Simulation summary

With r2SCAN+U, we obtain for Ba2Cr2Ti4O13 (C2/m) a shear elastic modulus of 75.1 GPa, a Young modulus of 192 GPa, a negative ratio of transverse to axial strain of 0.28, a ρ of 4.89 g/cm^3, a bulk modulus B of 136 GPa and an elastic anisotropy index Aᵁ of 0.45.
Calculations on electrons in barium tantalum oxide Ba₂Ta₂O₇ (Imma) with HSE06 with spin–orbit coupling yield a maximum PF/τ at 300 K of 4.9 ×10¹⁰ W/(m K² s), a maximum PF/τ at 600 K of 13 ×10¹⁰ W/(m K² s) and a maximum PF/τ at 900 K of 21 ×10¹⁰ W/(m K² s).
Calculations on Mn_Sb in Sb₂S₃ (C2/m) (site 4i at 0.13 0 0.49, in the growth that favours it most) with r2SCAN+rVV10 with HSE06 band edges (remark: further charges may be stable) yield an E_f(q = -1, E_F = E_VBM) of 1.38 eV, an E_f(q = -3, E_F = E_VBM) of 4.84 eV and an E_f(q = -4, E_F = E_VBM) of 6.25 eV.
Calculations on the rubidium cobalt uranium nitride RbCoUN₃ (P2₁/m) with r²SCAN yield an average electron effective mass of 11.00 m_0.
With r²SCAN, we obtain for the calcium gold phosphide Ca₃Au₄P₂ (C2/m) (remark: metallic, and in good metals electrons carry most of the heat) a ratio of bulk modulus to shear modulus of 2.23, a speed of longitudinal sound waves of 3.79 km/s, a shear-wave speed c_s of 2.01 km/s, an average elastic wave velocity v_m of 2.24 km/s, a T_D of 241 K and a theoretical minimum κ_L of 0.56 W/mK.
Calculations on InAl7As7P (Cm) (+3% biaxial strain in the (100) plane, other dimensions held) with r²SCAN yield an average nearest-neighbor distance ⟨d_NN⟩ of 2.484 Å, a shortest P–X distance (X in the first shell) of 2.442 Å and a longest P bond length in the first coordination shell of 2.584 Å.
With HSE06, we obtain for Br_Se in Ba₃P₂Se₈ (P2₁/c) (site 4e at 0.12 0.55 0.15) (remark: further charges may be stable) a trap level E_t − E_v (+/-) of 1.18 eV and a trap depth E_c − E_t (+/-) of 0.85 eV.
With r²SCAN, we obtain for the lanthanum nickel sulfide La₂NiS (Cmcm) a real part of the dielectric constant at a wavelength of 633 nm of -4.2 and an ε_2 at 633 nm of 12.
Calculations on BaAsSe₂ (C2) with r2SCAN+rVV10 yield a formation energy from the elements of -1.24 eV/atom.
With r²SCAN, we obtain for Mo₂RhNi intermetallic (Pmmm) a volume of 13.7 Å^3/atom.
Calculations on the lithium niobium oxide Li₅NbO₅ (C2/c) with r²SCAN yield a maximum phonon frequency of 845 cm-1, a highest LO phonon frequency at Γ of 845 cm-1, a ⟨ω_ph⟩ of 398 cm-1, a T_D derived from the average phonon frequency of 763 K, a largest gap in the vibrational density of states (VDOS) of 0 cm-1 and a vibrational energy at 0 K of 73.9 meV/atom.
Calculations on Hf₂Ag₂Au intermetallic (Cmcm) with r²SCAN yield a volume of 18.7 Å^3/atom.
With r²SCAN, we obtain for the strontium calcium nitride SrCa₂N₂ (P3̄m1) (at 300 K) a median mean free path of heat-carrying phonons of 3.1 nm, a median group speed of heat-conducting phonon modes of 3.2 km/s and a median lifetime of the phonons responsible for heat conduction of 1.1 ps.
With r2SCAN+D4, we obtain for scheelite LuLiF₄ a compression modulus of 95 GPa. Experimentally, it has a bulk modulus of 85 GPa (scheelite, 298 K, Birch-Murnaghan fit, synchrotron powder XRD).
With r²SCAN, we obtain for Ca₅Ag₂Ga intermetallic (I4/mcm) an elastic stiffness C11 of 51.7 GPa, an elastic stiffness C12 of 26.4 GPa, an elastic stiffness C13 of 25.3 GPa, an elastic stiffness C33 of 42.4 GPa, an elastic stiffness C44 of 17.0 GPa and an elastic stiffness C66 of 21.3 GPa.
With r²SCAN, we obtain for the potassium copper protactinium sulfide KCuPaS₄ (P2₁/m) a ħω_p of 2.52 eV, a square root of the mean-square Fermi velocity of 7.03 ×10⁵ m/s, a product of electrical resistivity ρ and carrier mean free path λ of 54.2 ×10⁻¹⁶ Ω m², a smallest principal plasma frequency of 0.06 eV, a largest principal value of ω_p of 4.37 eV and a ρλ product along the best axis of 18.1 ×10⁻¹⁶ Ω m².
Calculations on Ca₂CrO₇P (Cm) with r2SCAN with spin–orbit coupling yield a Cr orbital moment for magnetization along the b axis of -0.007 μ_B and a Cr orbital moment for magnetization along [1 0 0.18] of -0.012 μ_B.
With r2SCAN+rVV10, we obtain for the barium europium bromide Ba₃EuBr₈ (I4/mmm) an average Bader volume per Ba atom of 27.4 Å^3, an average Bader volume per Eu atom of 22.0 Å^3 and an average Bader volume per Br atom of 39.1 Å^3.
With PBEsol, we obtain for Hf₃Co₄Al intermetallic (R3̄m) a compression modulus of 172 GPa.
With PBEsol, we obtain for RuRh intermetallic (P6̄m2) a compression modulus of 324 GPa.
Calculations on CuBSeS (Cc) with r²SCAN yield a calculated VBM–CBM gap of 1.65 eV.
With r²SCAN, we obtain for the copper mercury oxide Cu₂HgO₄ (I4₁/a) (remark: without LO-TO splitting) a top zone-centre optical mode of 692 cm-1.
With r²SCAN, we obtain for a (110)-oriented Mg₄P₆N₁₂Se surface (I4̄3m) (top layer a half-occupied layer of P, then 2 N, from the bulk band edges) a surface electron affinity (EA) of 1.52 eV.
Calculations on Ba3Sr2In4 (P-3m1) with r²SCAN yield a closest In–In contact distance of 3.22 Å, a NN Sr–In separation of 3.44 Å and a NN Ba–In separation of 3.49 Å.